Computed values

r2SCAN+SOC predicts that Li4P2O8·4H2O (space group P2_1/c) has a valence-band spin-splitting energy of 0.00 meV, a linear spin-splitting coefficient for holes of 0.00 eV Å, a CB spin splitting of 0.00 meV and a coefficient α of the linear-in-k spin splitting in the conduction band of 0.00 eV Å.
r2SCAN+rVV10 predicts that KZnAs (space group P-6m2) (at 300 K) has a κ_lat (a axis) of 5.7 W/(m K), a lattice thermal conductivity along [010] of 5.7 W/(m K) and a κL,c of 1.6 W/(m K).